ZnInON in Pmc21 by HSE06 => high-frequency dielectric constant 5.51, refr. index 2.35, Δn 0.077, reflectivity below the band gap 0.162, αe 7.84 Å³ per formula unit
CsNdZnTe3 in Cmcm by r2SCAN and r2SCAN+rVV10 => high-frequency dielectric constant 6.16, ionic contribution to the dielectric constant 5.97, refr. index 2.48, Δn 0.431, reflectivity below the band gap 0.181, αe 33.6 Å³ per formula unit
Tl3TaO4 in P63/m by r2SCANh => high-frequency dielectric constant 3.95, frequency of the softest optical mode at the Brillouin-zone center 15 cm^-1, highest zone-centre phonon wavenumber with the longitudinal-optical (LO) correction 774 cm^-1
Mg2MnSe3 in Imm2 by r2SCAN+rVV10 and HSE06 => high-frequency dielectric constant 4.58, ionic contribution to the dielectric constant 2.37, refr. index 2.14, Δn 0.012, reflectivity below the band gap 0.132, αe 20.0 Å³ per formula unit